Crystal, Space group, Method, Result
FeW₄B₄, "Immm, orthorhombic", "r2SCAN, with independent particles", extinction coefficient κ of the film at a wavelength of 193 nm 2.51; film RI at 193 nm 2.22; thickness for OD 3 at 193 nm 41 nm
GaLaBaO₄, "P2₁2₁2₁, orthorhombic", "r2SCAN with the gap of HSE06, with independent particles", extinction coefficient κ of the film at a wavelength of 193 nm 0.27; film RI at 193 nm 2.78
CrP, "Pnma, orthorhombic", "r2SCAN, with independent particles", extinction coefficient κ of the film at a wavelength of 193 nm 2.42; film RI at 193 nm 1.82
RuMgGd₄, "F-43m, cubic", "r2SCAN, with independent particles", extinction coefficient κ of the film at a wavelength of 193 nm 1.67; film RI at 193 nm 1.07
PdSb₂, "Pa-3, cubic", "r2SCAN, with independent particles", extinction coefficient κ of the film at a wavelength of 193 nm 1.90; film RI at 193 nm 1.29